Al2 Mo1 Se4 [C2/m] by r²SCAN+rVV10 (remark: the magnetic order is undecided) => magnetic moment 0.10 μB per formula unit
FrLaMnTe3 [Cmcm] by r²SCAN+rVV10 => total spin moment 0.00 μB/formula unit
Ca2 S4 Si1 [Fd-3m] by r²SCANh => total spin moment 0.00 μB per formula unit
O1 Sc1 Zr3 [Pm-3m] by r²SCAN => total magnetic moment per formula unit 0.00 μB
O6 Sr3 V1 [P-1] by r²SCAN => magnetic moment 0.51 μB/formula unit
Ge1 Lu1 O6 Sb1 [P312] by r²SCAN => total magnetic moment per formula unit 0.00 μB
Bi1 La1 O3 [P21/m] by HSE06 => total spin moment per formula unit 0.00 μB
Co2 Cu1 Ni1 [R-3m] by revPBE (remark: other calculations of this phase find no net moment) => magnetic moment 3.98 μB per formula unit
Li2 N4 Th1 W1 [Pc] by r²SCAN => total magnetic moment 0.00 μB/formula unit
Fe1 Mo2 [Fmmm] by vdW-DF-C09 (remark: another spin order may be lower) => net magnetic moment 2.08 μB/formula unit
Ga1 Li5 S4 [P21/m] by r²SCANh => net moment per formula unit 0.00 μB
Hf1 Ir1 Te1 [F-43m] by rev-vdW-DF2 => magnetic moment per formula unit 0.00 μB